LDA gives tetragonal Ga$_2$Mn [P4/mmm] an average DOS within approximately ±0.2 eV of the Fermi level of 0.586 states/eV per atom, a mean Fermi velocity ⟨v$_F$⟩ of 3.444 10⁵ m/s, a spin polarization ratio near the Fermi energy of 16.21 % and a maximum atom-resolved spin moment of 1.035 μB.
HSE12 gives C15 Pt$_2$Pu an average DOS within approximately ±0.2 eV of the Fermi level of 0.669 states/eV per atom, a spin polarization ratio near the Fermi energy of 54.20 % and a maximum atom-resolved spin moment of 5.083 μB.
GGA-PBEsol gives a thin (001)-oriented layer of nickel monosilicide (around 8 Å in thickness) an average DOS within approximately ±0.2 eV of the Fermi level of 0.456 states/eV per atom.
LDA gives orthorhombic PbSi$_3$CGe$_3$ [Amm2] (+1.5% (010) biaxial strain) an average DOS within approximately ±0.2 eV of the Fermi level of 0.277 states/eV per atom, an energy difference ΔE with respect to the unstrained lattice of 1.883 meV atom⁻¹ and a mean in-plane stress (negative in compression) of 1.078 GPa.